First-principles data

Compound  Space group  Case  experiment  Theory  Remark  Result
orthorhombic Ba2MgAg3  Fmmm  -  -  DFT-r2SCAN  -  real relative permittivity (n² − k²) at 633 nm -9.3; ε″(633 nm) 10
TiReSSe3  P3m1  -  -  rVV10  -  enthalpy of formation -0.61 eV atom⁻¹
double perovskite Ba2CdWO6  Fm-3m  -  -  r²SCAN shifted to the HSE06 gap  -  direct absorption edge (α = 10 μm⁻¹) 4.91 eV; optical absorption coefficient for vertical transitions at a wavelength of 589 nm 0.00 per μm; theoretical maximum power conversion efficiency of a 0.5 μm thick solar cell from direct absorption 0.0 %
rock-salt tin arsenide(110)  -  -  -  DFT-r2SCAN  -  workfunction 4.61 eV
tetragonal RbTlSe2  I4/mcm  -  -  r²SCAN+SOC  -  energy separation of the spin-split valence bands 0.00 meV; k-linear spin-splitting coefficient of the valence band 0.00 eV Å; spin splitting of the conduction band 0.00 meV; conduction-band spin-splitting coefficient α 0.00 eV Å
K6HBr3Cl2  C2/m  -  -  r²SCAN+rVV10  -  energy above hull (E_hull) 15 meV/atom; atomization energy per atom 3.03 eV atom⁻¹; density 2.40 g/cm3
MgAgAs-type TiPtGe  -  -  -  DFT-PBEsol  -  calculated energy band gap 0.89 eV
diamond cubic silicon  Fd-3m  Cu(i)  Si (Fd-3m): defect level below the conduction band = 0.15 eV (for Cu, donor, interstitial Cu)  DFT-r2SCAN  -  (0/+) defect level above the top of the valence band 0.65 eV
trigonal Nb2PdTe6  P-31m  -  -  r²SCAN+rVV10  the magnetic order is undecided  max. atomic moment 0.49 μ_B; magnetization 0.06 T; modulus of the electron spin polarization P(EF) 32 %; energetic preference for ferromagnetism over the lowest-lying alternative ordering 0.5 meV per magnetic atom
orthorhombic Sc2Mg  Cmcm  -  -  DFT-PBEsol  -  enthalpy of formation -0.03 eV atom⁻¹
hexagonal SrPt2Zn3  P6/mmm  -  -  DFT-HSE06  -  calculated energy band gap 0.00 eV
orthorhombic BaLu2O4  Pnma  -  -  DFT-r2SCAN  -  elongation of the equilibrium morphology 1.11; ECS flatness 1.018; largest {hkl} Wulff area fraction 21 %; Wulff-shape surface energy Σγ_hkl A_hkl/ΣA_hkl 1.12 J/m^2; ΔEf (5 nm particle) -3.443 eV atom⁻¹; degree of sphericity of the equilibrium crystal habit 0.93
rhombohedral Sc4Zn2InGa(0001)  R-3m  terminated by half a plane of In, with Sc beneath  -  DFT-r2SCAN  -  specific surface energy 1.46 J/m^2
orthorhombic LiBaAgS2  Cmme  -  -  DFT-r2SCAN  -  hole effective mass along a 0.50 m₀; m*h,b 0.53 m₀; c-axis hole mass mh,c 8.3 m₀
monoclinic KNb3O8 (potassium triniobate)  P21/m  -  KNb3O8 (Cmcm): optical gap = 3.06 eV (solid-state synthesis, photocatalyst powder)  QSGW with the vertex  -  QP energy gap at the vertex-corrected QSGW level 6.34 eV; minimum direct band gap from QSGW with vertex corrections 6.39 eV
monoclinic YAg3Zn  P21/m  -  -  DFT-r2SCAN  -  plasma frequency 3.36 eV; rms Fermi velocity ⟨v_F²⟩^(1/2) 4.70 ×10⁵ m/s; figure of merit ρ0λ 22.5 ×10⁻¹⁶ Ω m²; minimum unscreened plasma frequency 2.93 eV; ωp,max 4.00 eV; ρ × λ (best axis) 16.9 ×10⁻¹⁶ Ω m²
BaAlSi5O2N7  P1  -  -  DFT-r2SCAN  -  electron effective mass at 13° from [01−1] 0.50 m₀; electron effective mass at 19° from [101] 0.57 m₀; electron effective mass at 18° from [1−1−1] 0.78 m₀
rhombohedral Tl(IO3)3 (thallium(III) iodate)  R-3  -  -  r²SCAN+rVV10  -  C15 10.1 GPa
monoclinic Ca2MnSnCl8  P2/m  -  -  r²SCAN+U+rVV10  -  hole effective mass mh* at 3° to the [10−1] axis 0.73 m₀; m*h,b 0.98 m₀; hole effective mass mh* at 6° to the [101] axis 9.3 m₀
orthorhombic P (phosphorus)  Imma  -  -  DFT-r2SCAN  -  imaginary dielectric function ε2 (interband only) at 3 eV 28; imaginary dielectric function ε2 (interband only) at 5 eV 12
rhombohedral CoAl2Cr3S8  R3m  T = 600 K  -  DFT-r2SCAN  -  κL along a in a single 100 nm grain 3.8 W m⁻¹ K⁻¹; grain-interior phonon thermal conductivity parallel to b at 100 nm grain size 3.8 W m⁻¹ K⁻¹; intragrain lattice thermal conductivity along c for a grain size of 100 nm 3.2 W m⁻¹ K⁻¹
Cu2ZrTeS2  C2/m  -  -  DFT-r2SCAN  -  average partial charge on copper by Bader partitioning 0.36 e; average partial charge on zirconium by Bader partitioning 1.95 e; average partial charge on tellurium by Bader partitioning -0.75 e; average partial charge on sulfur by Bader partitioning -0.96 e
rhombohedral Rb2LiCu3F12  R-3m  -  -  DFT-HSE06  -  calculated minimum vertical gap between the valence and conduction bands 3.04 eV
trigonal K2Ca7  P-3m1  -  -  r²SCAN+rVV10  -  V/N 47.1 Å³/atom